Simulation summary

Cs3Co2O5 (space group P1) by r²SCAN+U -> ρ 4.97 g/cm³, energy above the convex hull of competing phases 42 meV/atom
Tl2CdSnSe4 (space group I-42m) by DFT (r2SCAN) -> ρ 6.87 g/cm³, energy above the convex hull of competing phases -11 meV/atom, cohesive energy (E_coh) 2.90 eV/atom; vs lab value: density 7.144 g/cm³ (α, tetragonal, calculated from X-ray lattice parameters)